trigonal ZrTa2PbC2 [P-3m1, no. 164] was studied in r²SCAN, where its atomic volume equals 16.1 Å³ per atom.